Task: estimate the mBEEF result for Cd3HgSe4 (Pm-3m, No. 221).
Answer: unit cell volume 187.3 Å³ and number of atoms in the cell 8

Q: What does r2SCAN meta-GGA give for Ga2S3 (Cmc21, No. 36)?
A: The unit cell volume (Z = 4) is 443.2 Å³.

Q: What does r2SCAN+rVV10 give for C2H2O4 (Pbca, No. 61)?
A: The unit cell volume (Z = 4) is 288.0 Å³.

Task: estimate the DFT (PBE) result for FeMnSe2 (P-3m1, No. 164).
Answer: unit cell volume (Z = 1) 66.41 Å³ and volume per atom 16.60 Å³